First-principles data

amorphous Hf2Si2N2O5, W_Hf | HSE (remark: this method failed its lab check in oxides; a learned potential made the glass) | standard deviation over sites of the transition level above valence band (+2/+1) 0.26 eV | standard deviation over sites of the transition level above valence band (+1/0) 0.37 eV | standard deviation over sites of the transition level above valence band (0/-1) 0.28 eV